{"compound": "TlSnS₃", "space_group": "P1̄", "system": "Mössbauer hyperfine parameters of 119Sn", "method": "r²SCAN+rVV10", "isomer shift against CaSnO3 or SnO2 (Sn) [mm/s]": 1.27, "quadrupole splitting (Sn) [mm/s]": 0.31, "field gradient Vzz (Sn) [×10²¹ V/m²]": -3.48, "field gradient's asymmetry (Sn)": 0.60}
{"compound": "LaₓBi₁₋ₓAlO₃ (x = 0.5)/LaAlO₃ heterojunction, coherently strained to (001)-oriented La₀.₅Bi₀.₅AlO₃", "method": "a dielectric-dependent hybrid with spin–orbit coupling", "remark": "this method failed a lab check: barrier for electrons", "electron barrier from the first layer into the second [eV]": 1.162}
{"compound": "Sn3SeS2", "space_group": "P-3m1", "method": "r²SCAN+rVV10", "field gradient Vzz (Se) [×10²¹ V/m²]": 3.11, "field gradient's asymmetry (Se)": 0.00, "field gradient Vzz (S) [×10²¹ V/m²]": -0.73, "field gradient's asymmetry (S)": 0.00, "quadrupole coupling size (S) [MHz]": 1.22, "highest NQR line (S) [MHz]": 0.612}
{"compound": "C₁₇H₁₀ClN₃O₂", "space_group": "P1̄", "method": "HSE06", "calculated band gap [eV]": 3.00}